Within r²SCAN, Sr4(CN2)N2 in #62 is found to have a bulk modulus of 46.7 GPa.
The (001) surface of Li4RuH5 in I4/m was studied in PBEsol, where its work function equals 3.02 eV.
SrNi4Sb12 in Im-3 was studied in r²SCAN, where its EFG asymmetry (Sb) equals 0.57, its unsigned quadrupole coupling constant (QCC) of Sb equals 113 MHz and its highest nuclear quadrupole resonance frequency of antimony equals 32.0 MHz.
trigonal silica (10-10)/indium niobate (010) was studied in r2SCAN+rVV10, where its shortest distance across the interface equals 1.69 Å.
Within r²SCAN, CsNaOsO4 in I-4 (+2% uniaxial strain along [001]) is found to have an E(ε) − E(0) of 0.377 meV/atom and a uniaxial stress (tension positive) of 0.301 GPa.
Within r²SCAN, ZrCuSiAs-type LaMnAsO (calculated at 600 K) is found to have a lattice thermal conductivity along the a axis within a single 100 nm grain of 4.8 W m⁻¹ K⁻¹, a b-axis lattice thermal conductivity of a single 100 nm grain of 4.8 W m⁻¹ K⁻¹ and a grain-interior phonon thermal conductivity parallel to c at 100 nm grain size of 1.4 W m⁻¹ K⁻¹.
Within r2SCAN+rVV10 shifted to the HSE06 gap, Tl3Ce2YS6 in #12 is found to have a calculated absorption threshold measured from the band-gap energy of 0.36 eV, a direct absorption onset at α = 10 μm⁻¹ of 5.00 eV, a direct contribution to the absorption coefficient at 589 nm of 0.00 per μm and a limiting efficiency of a 0.5-micrometre-thick solar cell based on the direct absorption spectrum of 5.7 %.
A 2D sheet of HfPtSe2Te2 in #8 (N = 3 layers) was studied in rVV10, where its mean density of states in a window of roughly ±0.2 eV centred on E_F equals 0.235 states/eV per atom.
an YGe contact on silicon (001) was studied in r²SCAN, where its interface energy per unit area equals 0.30 J m⁻².
KF·4H2O in #14 was studied in r2SCAN+rVV10, where its ratio of bulk to shear moduli (K/G) equals 3.71, its longitudinal speed of sound equals 4.52 km/s, its sound velocity v_T (shear mode) equals 2.01 km/s, its Debye velocity equals 2.27 km/s, its characteristic Debye temperature Θ equals 312 K and its minimum phonon thermal conductivity equals 1.0 W m⁻¹ K⁻¹.
Within r²SCAN, Mn5As in #12 is found to have a DOS(E_F) of 0.59 per eV per atom.
Within r²SCAN, Y2Sc5Zr in #55 is found to have a maximum spin moment within an atomic sphere of 0.35 Bohr magnetons and an energy of the most stable non-altermagnetic spin configuration with respect to the most stable altermagnetic one of -0.3 meV per magnetic atom.
Ba2LaNbO6 in P21/c was studied in r²SCAN, where its ΔH_f equals -3.30 eV/atom.
CrNi2Pd9 in #123 was studied in r2SCAN with spin–orbit coupling, where its magnetic anisotropy constant K equals -0.56 MJ/m³ and its magnetocrystalline energy equals -0.20 meV per magnetic atom.
TcCl3 in C2/m was studied in r2SCAN+rVV10 shifted to the HSE06 gap, where its calculated absorption threshold measured from the band-gap energy equals 0.06 eV, its direct absorption onset at α = 10 μm⁻¹ equals 1.83 eV and its limiting efficiency of a 0.5-micrometre-thick solar cell based on the direct absorption spectrum equals 25.7 %.
Within r²SCAN, GaAl2C in P-3m1 is found to have an average volume per atom of 13.7 A^3/atom.
Measurements on Ni (Fm-3m) find a saturation moment per atom of 0.606 μB (at absolute zero). Within r²SCAN, Ni is found to have a total magnetic moment per atom of 0.74 μ_B/atom.
Within r²SCAN, Sr4CuRh2O9 in C2 is found to have a calculated VBM-to-CBM gap of the insulating spin channel of 1.23 eV.
TaTe2Br6 in P-1 was studied in r2SCAN+rVV10, where its E(VB) − E(VB−1) equals 0.14 eV.
Within r2SCAN with HSE06 band edges, a substitutional nitrogen impurity at the oxygen site (N_O) in Ga(IO3)3 in #173 (Wyckoff site 6c, atomic coordinates 0.13, 0.55, 0.79) (remark: further charges may be stable) is found to have a (2+/3+) level relative to the valence band maximum of 0.92 eV, a (2+/3+) level's depth below the conduction band minimum of 3.99 eV, a (0/2+) level relative to the valence band maximum of 1.23 eV, a (0/2+) level's depth below the conduction band minimum of 3.68 eV, a (1−/0) level relative to the valence band maximum of 2.19 eV and a (1−/0) level's depth below the conduction band minimum of 2.71 eV.
Ti2CuN in #63 was studied in r²SCAN, where its stiffness matrix element C44 equals 97.8 GPa, its stiffness matrix element C55 equals 110 GPa and its stiffness matrix element C66 equals 48.7 GPa.
Within r2SCAN+U shifted to the HSE06 gap, Na2CoU2(C2O4)6·4H2O in #2 is found to have a static refractive index n(0) of 1.67, an ε_inf of 2.80, a 589 nm refractive index of 1.70, a long-wavelength birefringence of 0.075, a birefringence at 589 nm of 0.084 and an Abbe's number of 34.
Within r2SCAN+U+rVV10, VCl3·6H2O in #14 is found to have an electron band mass of 40.00 mₑ.
Within PBEsol+SOC, Mn2CoSi3 in #65 (remark: not the ground state) is found to have a total magnetic moment per atom of 0.66 μ_B/atom.